Simulation summary

r²SCAN gives FeSi-type RuGe (temperature: 300 K) a median free path (heat carriers) of 34 nm, a median speed (heat carriers) of 2.8 km/s and a median lifetime (heat carriers) of 11 ps.
r²SCAN gives ZrSnSi2O8 in P2/c (2 + 2 superlattice) an onset of strong absorption (10 per μm) of 4.564 eV, a reflectance at 589 nm of 11.74 %, a refractive index at 589 nm of 2.042, an extinction coefficient at 589 nm of 0.000, a refractive index at 193 nm of 2.321 and an extinction coefficient at 193 nm of 0.411.
LDA predicts that ZrPt27Au17B6 in P3m1 has a bulk modulus of 244 GPa.
r²SCAN predicts that Ba2IrH5 in I4mm, tetragonal has a hole mass (in the ab plane) of 1.3 m_e and a hole mass (along c) of 38 m_e.
r²SCAN predicts that 91.9SiO2-5.4Sc2O3-2.7Y2O3 glass (mol%) (remark: a learned potential made the glass) has a formation energy of -3.008 eV/atom.
HSE06 gives a film of MgGeAs2 (100) on AlAs (100), fit 2 (remark: not checked against measurements) a valence offset (film less substrate) of 0.17 eV and a conduction offset (film less substrate) of -0.28 eV.
PBEsol + SOC predicts that YZnSn in P63/mmc has an electron phonon coupling lambda of 0.13, a three lowest branches share of lambda of 10 %, a superconducting temperature of 0.00 K, a superconducting temperature anisotropic of 0.00 K, a Sommerfeld coefficient with phonon enhancement of 1.4 mJ/(K² mol of formula units) and a states of both spins at Fermi level of 0.17 per eV per atom.
r2SCAN + SOC gives n-type carriers in ordered GaAl2O5 in Pnnm, orthorhombic a Seebeck coefficient at 600 K (doping 1e+18 per cm³) of -678 μV/K, a Seebeck coefficient at 600 K (doping 1e+19 per cm³) of -480 μV/K, a Seebeck coefficient at 600 K (doping 1e+20 per cm³) of -285 μV/K and a Seebeck coefficient at 600 K (doping 1e+21 per cm³) of -105 μV/K.
r²SCAN gives Y4ZrCu5 in P4/mmm an energy of formation of -0.19 eV/atom.
r²SCAN predicts that W2FePd in P4/nmm has an energy of formation of 0.20 eV/atom.
r2SCAN+rVV10 predicts that a tetragonal PbTiO3 (100)/SrNb2O6 (011) stack has a work of separation of 1.21 J/m², a shortest distance across of 1.89 Å and an interface dipole of 1.19 eV.
r²SCAN gives CaY2Zn4Si4 in Immm a mean Bader basin volume (Ca) of 13.4 Å³, a mean Bader basin volume (Y) of 16.4 Å³, a mean Bader basin volume (Zn) of 17.1 Å³ and a mean Bader basin volume (Si) of 22.6 Å³.